K3Ag5F8 in Amm2 / GGA-PBEsol / unit cell volume (Z = 2): 498.5 Å³
monoclinic Mg₂HgSe₃ in Cc, no. 9 / MACE-MPA-0+D3(BJ) (machine-learned potential) / volume of the unit cell: 653.6 Å³ / number of atoms in the cell: 24
tetragonal W₃MoCr₂ in P4/mmm, no. 123 / GGA-PBEsol / unit cell volume: 84.95 Å³ / number of formula units Z: 1
tetragonal CsInS₂ in I4̄m2, no. 119 / WC / unit cell volume (Z = 2): 229.4 Å³
trigonal Ge₂Ga₂Te₅ in P3̄m1, no. 164 / DFT-LDA / cell volume: 226.7 Å³ / number of atoms in the cell: 9
HfRuGe in P-62m / r²SCAN / conventional cell volume (Z = 3): 145.4 Å³
tetragonal Ba₂ZrPbO₆ in I4/m, no. 87 / r2SCAN+rVV10 / cell volume V: 302.4 Å³ / number of atoms in the cell: 20 / volume per atom: 15.12 Å³
half-Heusler MgNiBi in F-43m / r²SCAN / unit cell volume: 239.5 Å³ / number of formula units Z: 4 / volume per atom: 19.96 Å³
orthorhombic LiHSe in Ama2, no. 40 / r2SCAN+D4 / unit cell volume (12 atoms): 216.3 Å³
Ni2CuIn2 in P-3m1 / r²SCAN / volume of the unit cell: 79.05 Å³ / number of atoms in the cell: 5 / volume per atom: 15.81 Å³
hcp Mg in P6₃/mmc, no. 194 / r²SCAN / cell volume V (2 atoms): 45.19 Å³
Al4PAs3 in Amm2 / r²SCAN / unit cell volume: 356.4 Å³ / number of atoms in the cell: 16
cubic Zr₃As in Pm3̄n, no. 223 / r²SCAN / unit-cell volume (Z = 2): 162.3 Å³
δ′-NbN / GGA-PBE / cell volume V: 43.74 Å³ / number of formula units Z: 2
orthorhombic BaNi₅Ge₃ in Cmcm, no. 63 / r²SCAN / volume of the conventional unit cell: 558.7 Å³ / number of formula units Z: 4
orthorhombic Ge₂N₂O in Cmc2₁, no. 36 / GGA-PBE / unit cell volume: 285.7 Å³ / number of formula units Z: 4 / volume per atom: 14.29 Å³